DFT results

When Mn2GaN (space group C2/m) is calculated with r²SCAN, the ε2 at 3 eV excluding the intraband (Drude) term is 13 and the ε2 at 5 eV excluding the intraband (Drude) term is 8.1. When MgTiRhAl (space group F-43m) is calculated with r²SCAN, the ion-clamped dielectric constant is 21.5, the ε_ion is 18.2, the refr. index is 4.64, the double refraction is 0.000, the normal-incidence reflectance below the band gap is 0.417 and the electronic polarizability αe is 12.6 Å³ per formula unit. When La2Rh2In (space group P4/mbm) is calculated with HSE06, the calculated VBM–CBM gap is 0.00 eV. When Sb4Te3SeBr4 (space group P3m1) is calculated with SCAN+rVV10, the volume is 32.3 Å³/atom.